Q: What does DFT-r2SCAN give for HfRhGa (space group No. 189)?
A: The imaginary part of the interband dielectric function at 3 eV is 18 and the imaginary part of the interband dielectric function at 5 eV is 12.

Q: What does DFT-r2SCAN give for TaNb8 (space group No. 139)?
A: The imaginary part of the interband dielectric function at 0.5 eV is 15, the imaginary part of the interband dielectric function at 0.75 eV is 7.0, the imaginary part of the interband dielectric function at 1 eV is 7.7, the imaginary part of the interband dielectric function at 1.25 eV is 10, the imaginary part of the interband dielectric function at 1.5 eV is 13 and the imaginary part of the interband dielectric function at 2 eV is 16.